crystal & space group & method & result \\
\hline
ScCo3B2 & P6/mmm, #191 & r2SCAN & ρλ product along the least favorable axis 35.7 ×10⁻¹⁶ Ω m² \\
Ti2Ni3Pt4 & C2/m, #12 & r2SCAN & ρλ product along the least favorable axis 20.4 ×10⁻¹⁶ Ω m²; degree of spin polarization of the current 19 % \\
URuH5 & Immm & r2SCAN & ρλ product along the least favorable axis 335 ×10⁻¹⁶ Ω m² \\
NaTa2Te4 & C2/m, #12 & r²SCAN+rVV10 & ρλ product along the least favorable axis 65.0 ×10⁻¹⁶ Ω m² \\
Y(CO3)2 & I-42d, #122 & r2SCAN & ρλ product along the least favorable axis 144 ×10⁻¹⁶ Ω m²; degree of spin polarization of the current -100 % \\
Pd4AuS & C2/c, #15 & r2SCAN & ρλ product along the least favorable axis 16.7 ×10⁻¹⁶ Ω m² \\
Sc2NiAs2 & P63mc & r2SCAN & ρλ product along the least favorable axis 234 ×10⁻¹⁶ Ω m² \\
La4Rh2Ag5 & P2/m, #10 & r2SCAN & ρλ product along the least favorable axis 39.1 ×10⁻¹⁶ Ω m² \\